Simulation summary

- MgIn2 [Cmcm, orthorhombic]: r²SCAN average volume of magnesium atoms by Bader partitioning 8.8 Å³, average volume of indium atoms by Bader partitioning 32.2 Å³
- Ba4S3 [R-3m, rhombohedral]: r2SCAN+rVV10 average volume of barium atoms by Bader partitioning 34.5 Å³, average volume of sulfur atoms by Bader partitioning 37.3 Å³
- C14H8Cl2F4Hg2O2 [Cc, monoclinic]: r2SCAN+rVV10 average volume of mercury atoms by Bader partitioning 24.7 Å³, average volume of hydrogen atoms by Bader partitioning 6.6 Å³, average volume of carbon atoms by Bader partitioning 9.4 Å³, average volume of oxygen atoms by Bader partitioning 15.8 Å³, average volume of chlorine atoms by Bader partitioning 28.8 Å³, average volume of fluorine atoms by Bader partitioning 15.7 Å³
- TaNiIrPt [I-4m2]: r²SCAN average volume of tantalum atoms by Bader partitioning 11.7 Å³, average volume of nickel atoms by Bader partitioning 10.9 Å³, average volume of iridium atoms by Bader partitioning 17.4 Å³, average volume of platinum atoms by Bader partitioning 17.3 Å³
- WMo2 [C2/m, monoclinic]: r²SCAN average volume of tungsten atoms by Bader partitioning 16.5 Å³, average volume of molybdenum atoms by Bader partitioning 15.3 Å³
- C20H24Cl4N6Zn2 [P-1, triclinic]: r2SCAN+rVV10 average volume of nitrogen atoms by Bader partitioning 16.2 Å³, average volume of hydrogen atoms by Bader partitioning 6.3 Å³, average volume of zinc atoms by Bader partitioning 12.2 Å³, average volume of carbon atoms by Bader partitioning 9.7 Å³, average volume of chlorine atoms by Bader partitioning 34.3 Å³
- La3Rh7Au2 [R-3m]: r²SCAN average volume of lanthanum atoms by Bader partitioning 19.9 Å³, average volume of rhodium atoms by Bader partitioning 18.0 Å³, average volume of gold atoms by Bader partitioning 19.4 Å³
- Mg3ZnPo4 [P-43m]: r2SCAN+rVV10 average volume of magnesium atoms by Bader partitioning 8.3 Å³, average volume of zinc atoms by Bader partitioning 19.0 Å³, average volume of polonium atoms by Bader partitioning 59.1 Å³
- RbYPuCl6 [P-31c, trigonal]: r2SCAN+U average volume of rubidium atoms by Bader partitioning 29.9 Å³, average volume of yttrium atoms by Bader partitioning 14.1 Å³, average volume of plutonium atoms by Bader partitioning 24.5 Å³, average volume of chlorine atoms by Bader partitioning 36.8 Å³
- Sc3Ir2Si4 [Pnma, orthorhombic]: r²SCAN average volume of scandium atoms by Bader partitioning 10.9 Å³, average volume of iridium atoms by Bader partitioning 24.6 Å³, average volume of silicon atoms by Bader partitioning 16.3 Å³
- ErMoO4Cl [C2/m]: r²SCAN average volume of erbium atoms by Bader partitioning 12.7 Å³, average volume of molybdenum atoms by Bader partitioning 10.9 Å³, average volume of oxygen atoms by Bader partitioning 15.7 Å³, average volume of chlorine atoms by Bader partitioning 30.1 Å³
- Rh4ZnIn3 [P4/mmm]: r²SCAN average volume of rhodium atoms by Bader partitioning 17.6 Å³, average volume of zinc atoms by Bader partitioning 11.2 Å³, average volume of indium atoms by Bader partitioning 14.6 Å³
- BaYNiS3 [Cmcm]: r²SCAN average volume of barium atoms by Bader partitioning 25.9 Å³, average volume of yttrium atoms by Bader partitioning 14.1 Å³, average volume of nickel atoms by Bader partitioning 13.3 Å³, average volume of sulfur atoms by Bader partitioning 28.1 Å³
- Ag2Mn2AlS6 [C2/m, monoclinic]: r²SCAN average volume of silver atoms by Bader partitioning 18.5 Å³, average volume of manganese atoms by Bader partitioning 9.7 Å³, average volume of aluminum atoms by Bader partitioning 4.5 Å³, average volume of sulfur atoms by Bader partitioning 23.7 Å³
- La3Ag2 [I4/mmm, tetragonal]: r²SCAN average volume of lanthanum atoms by Bader partitioning 29.0 Å³, average volume of silver atoms by Bader partitioning 31.5 Å³
- PuOI [P4/nmm, tetragonal]: r2SCAN+rVV10 average volume of plutonium atoms by Bader partitioning 19.6 Å³, average volume of oxygen atoms by Bader partitioning 12.1 Å³, average volume of iodine atoms by Bader partitioning 42.7 Å³
- Ca2NiCoO6 [I4/m]: r2SCAN+U average volume of calcium atoms by Bader partitioning 11.1 Å³, average volume of nickel atoms by Bader partitioning 7.0 Å³, average volume of cobalt atoms by Bader partitioning 6.6 Å³, average volume of oxygen atoms by Bader partitioning 11.3 Å³
- HfNbFe2 [P4/mmm]: r²SCAN average volume of hafnium atoms by Bader partitioning 14.1 Å³, average volume of niobium atoms by Bader partitioning 14.6 Å³, average volume of iron atoms by Bader partitioning 15.7 Å³
- Fe2Co3Al [Cmmm]: r²SCAN average volume of iron atoms by Bader partitioning 10.9 Å³, average volume of cobalt atoms by Bader partitioning 13.7 Å³, average volume of aluminum atoms by Bader partitioning 5.6 Å³
- LaPtZn4 [Pmma, orthorhombic]: r²SCAN average volume of lanthanum atoms by Bader partitioning 22.9 Å³, average volume of platinum atoms by Bader partitioning 23.2 Å³, average volume of zinc atoms by Bader partitioning 16.8 Å³
- C10H20N4O3 [P-1, triclinic]: r2SCAN+rVV10 average volume of carbon atoms by Bader partitioning 7.4 Å³, average volume of hydrogen atoms by Bader partitioning 5.8 Å³, average volume of oxygen atoms by Bader partitioning 14.9 Å³, average volume of nitrogen atoms by Bader partitioning 13.2 Å³
- Ca2Pt3Ga5 [Ibam]: r²SCAN average volume of calcium atoms by Bader partitioning 13.6 Å³, average volume of platinum atoms by Bader partitioning 25.3 Å³, average volume of gallium atoms by Bader partitioning 16.5 Å³
- EuCdB5O10 [P21/c]: r²SCAN average volume of europium atoms by Bader partitioning 15.0 Å³, average volume of cadmium atoms by Bader partitioning 13.9 Å³, average volume of boron atoms by Bader partitioning 1.3 Å³, average volume of oxygen atoms by Bader partitioning 12.7 Å³
- Zn4NiSe5 [P1, triclinic]: r²SCAN average volume of zinc atoms by Bader partitioning 14.6 Å³, average volume of nickel atoms by Bader partitioning 14.5 Å³, average volume of selenium atoms by Bader partitioning 30.0 Å³
- RbCu2NiCl8 [P-3, trigonal]: r2SCAN+U+rVV10 average volume of rubidium atoms by Bader partitioning 26.3 Å³, average volume of copper atoms by Bader partitioning 12.4 Å³, average volume of nickel atoms by Bader partitioning 9.7 Å³, average volume of chlorine atoms by Bader partitioning 26.6 Å³
- MgAu2F8 [P21/c]: r²SCAN average volume of magnesium atoms by Bader partitioning 4.6 Å³, average volume of gold atoms by Bader partitioning 17.4 Å³, average volume of fluorine atoms by Bader partitioning 14.2 Å³
- ordered Ba0.25Sr0.75Pd2 [R3m, rhombohedral]: r²SCAN average volume of barium atoms by Bader partitioning 23.2 Å³, average volume of strontium atoms by Bader partitioning 17.8 Å³, average volume of palladium atoms by Bader partitioning 21.2 Å³
- TaVMoFe [F-43m, cubic]: r²SCAN average volume of tantalum atoms by Bader partitioning 15.3 Å³, average volume of vanadium atoms by Bader partitioning 10.8 Å³, average volume of molybdenum atoms by Bader partitioning 18.1 Å³, average volume of iron atoms by Bader partitioning 14.2 Å³
- Ba3ScAl2O8 [C2/m]: r²SCAN average volume of barium atoms by Bader partitioning 23.3 Å³, average volume of scandium atoms by Bader partitioning 8.3 Å³, average volume of aluminum atoms by Bader partitioning 3.5 Å³, average volume of oxygen atoms by Bader partitioning 15.6 Å³
- Li2CdMnF6 [R3, rhombohedral]: r2SCAN+U average volume of lithium atoms by Bader partitioning 2.9 Å³, average volume of cadmium atoms by Bader partitioning 14.3 Å³, average volume of manganese atoms by Bader partitioning 10.4 Å³, average volume of fluorine atoms by Bader partitioning 13.8 Å³
- LaNi2In5 [Immm, orthorhombic]: r²SCAN average volume of lanthanum atoms by Bader partitioning 25.3 Å³, average volume of nickel atoms by Bader partitioning 17.1 Å³, average volume of indium atoms by Bader partitioning 22.5 Å³
- SrPd4As2 [Cmmm]: r²SCAN average volume of strontium atoms by Bader partitioning 18.1 Å³, average volume of palladium atoms by Bader partitioning 18.4 Å³, average volume of arsenic atoms by Bader partitioning 19.4 Å³